Calculated properties

Ba4H4At3Cl (I4mm) by PET-MAD-S 1.6 (machine-learned potential) -> unit cell volume (Z = 2) 733.6 Å³